First-principles data

At the r²SCAN level, HoMoO₄F (space group P2₁/c) shows a highest polar longitudinal frequency of 996 cm-1.

At the r2SCAN and HSE06 level, MgPd₂F₈ (space group C2/m) shows a highest polar longitudinal frequency of 667 cm-1.

At the r2SCAN+U+rVV10 and HSE06 level, CH₂CoO₃ (space group R-3) shows a highest polar longitudinal frequency of 3644 cm-1.

According to r²SCAN, ordered In₀.₅Ga₁.₅O₃ (space group P-1) has a highest polar longitudinal frequency of 779 cm-1.

According to r2SCAN+U and HSE06, Ag₂CuFeO₄ (space group P2/m) has a highest polar longitudinal frequency of 594 cm-1.

According to PBEsol+U, Sr₅Ti₅O₁₃ (space group P-1) has a highest polar longitudinal frequency of 745 cm-1.

According to r2SCAN+U, La2MgNiO6 (space group C2/m) has a highest polar longitudinal frequency of 703 cm-1.

At the r2SCAN and r2SCAN+rVV10 level, C₈H₁₄O₁₂Sr₂ (space group P2₁/c) shows a highest polar longitudinal frequency of 3639 cm-1.

According to r2SCAN and HSE06, double perovskite Sr₂TmRuO₆ has a highest polar longitudinal frequency of 740 cm-1.

At the r²SCAN level, monoclinic lanthanum dititanate shows a highest polar longitudinal frequency of 822 cm-1.

According to r²SCAN, Na₃MoO₄F (space group Pnma) has a highest polar longitudinal frequency of 935 cm-1.

According to r²SCAN, LaAg₂BiO₂S₂ (space group P4mm) has a highest polar longitudinal frequency of 516 cm-1.